Calculated properties

Compound, Space group, Method, Remark, Heat of formation [eV/atom]
RuCo4Cu4, I4/mmm, r2SCAN, -, 0.17
FeCoPBr, "Pmm2, orthorhombic", PET-OMat-S (machine-learned potential), doubtful: it includes the strain energy of another functional's geometry, -0.08